First-principles data

Q: What does DD-RSH-CAM give for W_Si in beta-silicon carbide?
A: The emission width at 300 K (electron capture at charge +2) is 0.46 eV.

Q: What does r2SCAN+U give for CaLaCrSnO6 (Pc)?
A: The field gradient Vzz (Ca) is -2.33 ×10²¹ V/m², the field gradient's asymmetry (Ca) is 0.11, the quadrupole coupling size (Ca) is 2.30 MHz, the highest NQR line (Ca) is 0.491 MHz, the field gradient Vzz (La) is -12.3 ×10²¹ V/m² and the field gradient's asymmetry (La) is 0.36.

Task: estimate the r2SCAN+rVV10 result for intermetallic Sc4MgIn3 (Pmma, orthorhombic).
Answer: bulk modulus 70 GPa

Q: What does r2SCAN+U give for Fr2RbNiF6 (I4/mmm)?
A: The volume is 19 Å³/atom.

Task: estimate the AM05 result for CoAg3 (Pm-3m) (remark: without LO-TO splitting).
Answer: highest zone-center phonon 197 cm-1

Q: What does DFT (r2SCAN) give for Cr3Ni3Rh2 (Immm)?
A: The magnetic moment is 0.0 μB/atom.

Q: What does r2SCAN and HSE06 give for Ca2MgIrO6 (P21/c)?
A: The strongest infrared line is 617 cm-1, the strongest infrared line's intensity is 1368 km/mol, the total infrared intensity is 9968 km/mol and the highest polar longitudinal frequency is 762 cm-1.

Task: estimate the HSEsol result for Na3MnH6 (R-3).
Answer: volume 10 Å³/atom

Task: estimate the r2SCAN+rVV10 result for a-Sb27As17Si12Se44 (remark: a learned potential made the glass; this method failed its lab check; its conductivities tend to be low).
Answer: Allen-Feldman thermal conductivity at 300 K 0.140 W/(m K) and thermal diffusivity at 300 K 0.108 mm²/s

Q: What does r2SCAN+rVV10 give for SrZrSi2O7 (P21/c)?
A: The magnetic moment is 0.0 μB/atom.

Q: What does r2SCAN+U give for CoCO3 (cobalt carbonate) (Pnma, orthorhombic)?
A: The energy above hull is 34 meV/atom and the density is 4.08 g/cm³.
Experiment gives CoCO3 (R-3c) a density of 4 g/cm³.

Task: estimate the r2SCAN+rVV10 result for Sr3Zn2Bi4 (C2/m).
Answer: mean interband ε2 from 800 to 2500 nm 4.5

Task: estimate the DFT (r2SCAN) result for Ca4GeAs (P4/mmm, tetragonal) (remark: metallic, and in good metals electrons carry most of the heat).
Answer: electronic thermal conductivity by Wiedemann Franz at 300 K 12 W/(m K), bulk over shear modulus 1.54, longitudinal sound speed 5.13 km/s, transverse sound speed 3.02 km/s, mean sound speed 3.35 km/s, Debye temperature 323 K and minimum lattice thermal conductivity 0.65 W/(m K)

Q: What does r2SCAN shifted to the HSE06 gap give for NpLaO2S (P3m1, trigonal)?
A: The refractive index at long wavelengths is 2.45, the electronic permittivity is 6.01, the refractive index at 589 nm is 2.92, the birefringence at long wavelengths is 0.073, the birefringence at 589 nm is 0.293 and the onset of direct absorption at 1 per μm is 1.85 eV.

Q: What does PET-MAD-S 1.6 (machine-learned potential) give for the yttrium gallium aluminum nitride YGa2AlN4 (Pmm2, orthorhombic)?
A: The shear modulus (Hill average) is 74.92 GPa, the Young's modulus (Hill average) is 195.2 GPa and the Poisson's ratio (Hill average) is 0.303.

Q: What does r2SCAN+U+rVV10 give for the thallium calcium vanadium chloride TlCaVCl6 (P312, trigonal)?
A: The calculated least direct gap is 1.38 eV and the calculated band gap with spin-orbit coupling is 1.35 eV.